NO2F in Fdd2
functional: the Bethe-Salpeter equation for an X-ray absorption spectrum (on r2SCAN's bands)
BSE-calculated cross-section σ at the first peak of the fluorine K-edge NEXAFS spectrum: 3.85 Mb